{"formula": "BeZnSn2As4", "sg": "I-4", "case": "Al on Be's site, in the growth that favours it most", "xc": "r2SCAN with HSE06 band edges", "charge-state +1 formation energy (EF at the VB maximum) [eV]": -0.33, "charge-state 0 formation energy (EF at the VB maximum) [eV]": 0.82}
{"formula": "PbSb2O6-type CaSb2O6", "sg": "P-31m", "case": "electrons as charge carriers", "xc": "r2SCAN with spin–orbit coupling", "thermoelectric power (TEP) at room temperature with doping of 1e+18 per cubic centimetre [μV/K]": -382, "thermoelectric power (TEP) at room temperature with doping of 1e+19 per cubic centimetre [μV/K]": -194, "thermoelectric power (TEP) at room temperature with doping of 1e+20 per cubic centimetre [μV/K]": -59}
{"formula": "tetragonal UNi2Si2", "sg": "I4/mmm", "xc": "r2SCAN", "elastic constant C11 [GPa]": 242, "elastic constant C12 [GPa]": 80.3, "elastic constant C13 [GPa]": 106, "elastic constant C33 [GPa]": 258, "elastic constant C44 [GPa]": 80.4, "elastic constant C66 [GPa]": 71.1}
{"formula": "iridium(001)/rock salt-structured lithium chloride (110) interface", "xc": "r2SCAN+rVV10", "remark": "this method failed a lab check: a work of adhesion's change between two substrates", "interfacial cleavage energy [J/m2]": 0.800, "adhesion energy Wad (capped at twice the metal's surface energy) [J/m2]": 0.804, "Young contact angle θY [deg]": 141}
{"formula": "bulk 2H-MoS2", "case": "interstitial Cl diffusion, 1+ charge state", "xc": "HSE06", "remark": "this method missed its lab check", "activation energy for migration in the (0 0 1) plane [eV]": 0.00}
{"formula": "monoclinic Tl2HgSnI4", "sg": "C2/m", "xc": "HSE06", "theoretical minimum direct energy gap [eV]": 1.93, "theoretical fundamental gap including spin–orbit effects [eV]": 1.61, "theoretical smallest same-k valence-to-conduction gap with SOC [eV]": 1.72}
{"formula": "GdIn", "sg": "P4/mmm", "xc": "r2SCAN", "lightness (L*)": 77, "CIELAB a*": -3, "CIE b*": 1, "chroma (C*ab)": 3}
{"formula": "FeTiTe3", "sg": "P21/m", "xc": "r2SCAN with spin–orbit coupling", "m_orb(Fe) for M ∥ [−0.04 1 −0.11] [μB]": 0.102, "m_orb(Ti) for M ∥ [−0.04 1 −0.11] [μB]": 0.000, "m_orb(Fe) for M ∥ [1 −0.37 −0.38] [μB]": 0.089, "m_orb(Ti) for M ∥ [1 −0.37 −0.38] [μB]": -0.016}
{"formula": "orthorhombic ScVF7", "sg": "Cmcm", "xc": "r2SCAN+U shifted to the HSE06 gap", "n∞": 1.59, "ε∞": 2.54, "real refractive index (589 nm)": 1.61, "Δn(λ → ∞)": 0.101, "birefringence Δn at 589 nm": 0.110, "Abbe number": 43}
{"formula": "monoclinic La4W6O23F", "sg": "Pc", "xc": "HSE06", "remark": "the magnetic order is undecided", "maximum local magnetic moment [μB]": 0.33, "saturation magnetic polarisation Js [T]": 0.02, "min(E_non-FM) − EFM [meV per magnetic atom]": 0.0}
{"formula": "tetragonal Cs10O3Br4", "sg": "I4/mmm", "xc": "HSE06", "theoretical bandgap [eV]": 1.72}
{"formula": "tetragonal BaZnBi2", "sg": "I4/mmm", "xc": "HSE06 with spin–orbit coupling", "thermoelectric power of the undoped crystal parallel to the a axis at room temperature [μV/K]": 43, "thermoelectric power of the undoped crystal parallel to the a axis at 600 K [μV/K]": 19, "thermoelectric power of the undoped crystal parallel to the a axis at 900 K [μV/K]": -5, "Seebeck coefficient Sc of the undoped material at room temperature [μV/K]": -58, "Seebeck coefficient Sc of the undoped material at 600 K [μV/K]": -50, "Seebeck coefficient Sc of the undoped material at 900 K [μV/K]": -22}
{"formula": "SrCa4MgSe6", "sg": "C2/m", "xc": "PBEsol+D3", "remark": "doubtful", "effective mass of electrons [mₑ]": 0.38}
{"formula": "orthorhombic BaTiO3", "sg": "C2221", "case": "Ta substitutional on Ti, 4a position (0.03, 0, 0), optimal growth conditions for forming this defect", "xc": "r2SCAN with HSE06 band edges", "remark": "further charges may be stable", "charge-state +1 formation energy (EF at the VB maximum) [eV]": -3.13}
{"formula": "a-Hf–Zr–Y–O (21.4 at.% Hf, 9.2 at.% Zr, 3.4 at.% Y and 66.1 at.% O)", "xc": "r2SCAN+rVV10", "remark": "a learned potential made the glass", "ε∞": 4.43, "static dielectric constant κ": 21.5}
{"formula": "Heusler Ni2MnSb", "sg": "Fm-3m", "case": "(331) surface", "xc": "PBEsol", "remark": "perhaps lowered by a distortion", "surface energy [J/m2]": 1.33}